DFT results

r2SCAN predicts that HfGeSe in P4/nmm has an imaginary dielectric function ε2 (interband only) at 0.5 eV of 33, an imaginary dielectric function ε2 (interband only) at 0.75 eV of 7.8, an imaginary dielectric function ε2 (interband only) at 1 eV of 7.5, an imaginary dielectric function ε2 (interband only) at 1.25 eV of 11, an imaginary dielectric function ε2 (interband only) at 1.5 eV of 11 and an imaginary dielectric function ε2 (interband only) at 2 eV of 10.

r2SCAN predicts that ScZr₄Pt₅Sn₅ in R3m has an imaginary dielectric function ε2 (interband only) at 0.5 eV of 15, an imaginary dielectric function ε2 (interband only) at 0.75 eV of 3.9, an imaginary dielectric function ε2 (interband only) at 1 eV of 2.5, an imaginary dielectric function ε2 (interband only) at 1.25 eV of 1.7, an imaginary dielectric function ε2 (interband only) at 1.5 eV of 1.2 and an imaginary dielectric function ε2 (interband only) at 2 eV of 3.5.

r2SCAN predicts that BaMg₂Ag₄Zn in R-3m has an imaginary dielectric function ε2 (interband only) at 0.5 eV of 66, an imaginary dielectric function ε2 (interband only) at 0.75 eV of 42, an imaginary dielectric function ε2 (interband only) at 1 eV of 33, an imaginary dielectric function ε2 (interband only) at 1.25 eV of 32, an imaginary dielectric function ε2 (interband only) at 1.5 eV of 25 and an imaginary dielectric function ε2 (interband only) at 2 eV of 11.

r2SCAN predicts that Mo2CrB2 in Immm has an imaginary dielectric function ε2 (interband only) at 0.5 eV of 91, an imaginary dielectric function ε2 (interband only) at 0.75 eV of 57, an imaginary dielectric function ε2 (interband only) at 1 eV of 51, an imaginary dielectric function ε2 (interband only) at 1.25 eV of 33, an imaginary dielectric function ε2 (interband only) at 1.5 eV of 29 and an imaginary dielectric function ε2 (interband only) at 2 eV of 23.